First-principles data

Formula	Symmetry	Theory	Result
monoclinic BaBiO3	C2/m	r2SCAN	cell volume V (20 atoms) 331.4 Å³
antifluorite Na2Se	Fm-3m	PBE+D3(BJ)	cell volume V 302.6 Å³; number of formula units Z 4
Ti2V3C3N2	I4/mmm	r2SCAN	cell volume V 183.4 Å³; number of formula units Z 2
Co4 Fe3 Ge1	P4/nmm, tetragonal	r2SCAN	cell volume V 184.3 Å³; number of formula units Z 2